Calculations on C16H14OS [Pc] with r2SCAN+rVV10 yield an electron DOS mass mde of 8.2 mₑ, a 300 K effective density of conduction-band states NC of 5.9e+20 cm⁻³, a gap to the next-higher conduction band of 0.00 eV, a hole effective mass of 9.7 mₑ, a hole DOS mass mdh of 11 mₑ and an effective density of states in the valence band at 300 K of 8.6e+20 cm⁻³. Calculations on Ga4Te11Zn9(001) [Pmm2] with r2SCAN+rVV10 yield a surface energy σ of 0.57 J/m².